First-principles data

| Formula | Space group | Theory | Single-axis share of the spin texture at the conduction band minimum in HSE06 [%] | Spin splitting at the bottom of the conduction band with the HSE06 hybrid functional [meV] | Eg (HSE06+SOC) [eV] | VB-edge spin splitting Δv from HSE06 [meV] | HSE06 k-linear spin-splitting coefficient at the CBM [eV Å] | Overall uniaxial spin fraction at the conduction band minimum in HSE06 [%] |
|---|---|---|---|---|---|---|---|---|
| tungsten sulfide tetrabromide (WSBr4) | I4, tetragonal | HSE06 with spin-orbit coupling | 50 | 60 | 2.10 | 63 | 0.29 | 50 |